Simulation summary

According to r²SCAN, ZnCrO4 (P21/c) has a shortest Cr–O bond length of 1.63 Å and a shortest Zn–O bond length of 1.97 Å. According to r2SCAN+U, Ce3 O12 Sr1 Ti4 (Pm) has an energy above the ground-state hull of 7 meV/atom and a density ρ of 6.02 g cm⁻³. According to r²SCAN, TiRh2Ge2 (I4/mmm) has a min. optical phonon freq. at Γ (imag. as negative) of 78.55 cm^-1. According to r²SCAN, Mo₃Sc on a-ZrO₂ (remark: a learned potential made the glass) has a work function of the separated electrode of 3.29 eV and a work of adhesion Wad for rigid separation of 3.71 J m-2. According to LDA (VWN), Ga1 Mn1 Pd1 Rh1 (F4̄3m) has a net spin moment of 1.08 μB per atom. At the r²SCAN level, Ca3AgSn12 (P4/mmm) shows a width of the hyperbolic region of 0.00 eV and a mean imaginary dielectric constant ε₂ due to interband transitions at wavelengths of 800 to 2500 nm of 103. According to GW (G0W0 from r2SCAN), Al1 B1 Cu2 Se4 (I4̄) has a calculated lowest direct bandgap of 2.278 eV. At the r2SCAN+U+rVV10 level, YbCo(OH)2Cl2 (Pm) shows an O 2p PDOS per atom integrated over occupied states of 5.0, an occupied O 2p band centre relative to EF of -6.28 eV, a H 1s PDOS per atom integrated over occupied states of 0.3, an occupied H 1s band centre relative to EF of -8.87 eV, a Cl 3p PDOS per atom integrated over occupied states of 5.5 and an occupied Cl 3p band centre relative to EF of -5.22 eV. At the r²SCAN level, Sr4Ir3C5 (C2/m) shows a ħω_p (intraband, unscreened) of 2.28 eV, a minimum unscreened plasma energy over polarizations of 0.33 eV, a position of the lowest plasmon resonance of 1.51 eV, a photon-energy span of the clear window above the plasmon of 0.00 eV, a solar energy absorption of an opaque layer of 61 % and a T_lum (film thickness 10 nm) of 49 %. According to r2SCAN+rVV10, Sb3 Y2 Zr1 (I4/mmm) has a 450 nm reflectance of 43 %, a 550 nm reflectance of 41 %, a 633 nm reflectance of 39 % and a 650 nm reflectance of 39 %. At the r2SCAN shifted to the HSE06 gap level, Ca1 Cl8 Li6 (Fm3̄m) shows a lowest photon energy with direct absorption coefficient α_dir ≥ 10 μm⁻¹ of 7.62 eV, a direct-transition absorption coefficient α(589 nm) of 0.00 per μm and an ideal solar cell efficiency η (thickness L = 0.5 μm, direct absorption) of 0.0 %. At the r2SCAN+rVV10 level, Ge5 Li12 Mg4 Pd5 Te3 (R3m) shows an atomic volume of 16.9 A^3/atom. According to r²SCAN, Mg2 Pd1 Sn2 (C2/m) has a reflection dip wavelength λ_dip of 700 nm and a R_min at the reflectivity dip of 54 %. At the DD-RSH-CAM level, a Sm dopant on a Pt site in Pt2 S6 Sn1 (C2/m) (remark: 4f levels left out) shows a charge-state transition level (0/−1) referenced to the VBM of 0.30 eV and a charge-state transition level (0/−1) under the CBM of 1.69 eV. At the r2SCAN shifted to the HSE06 gap level, O6 Pa1 Rb1 W1 (Imma) shows a static refractive index n(0) of 2.02, a high-frequency dielectric constant ε∞ of 4.08, a refractive index at 589 nm of 2.09, a zero-frequency electronic birefringence Δn(0) of 0.025, a birefringence (λ = 589 nm) of 0.022 and a reciprocal dispersive power of 19. According to r2SCAN+rVV10, Cd2 K1 P2 Rb1 (P3̄m1) has a one-dimensional rms displacement of Rb atoms at 298 K of 0.140 Å, a one-dimensional rms displacement of K atoms at 298 K of 0.138 Å, a one-dimensional rms displacement of Cd atoms at 298 K of 0.113 Å and a one-dimensional rms displacement of P atoms at 298 K of 0.130 Å.